DFT results

r2SCAN run on Sr₂CuAl [#38] finished: E_hull = 85 meV atom⁻¹, atomisation energy per atom = 2.88 eV atom⁻¹, mass per unit volume = 3.56 g/cm^3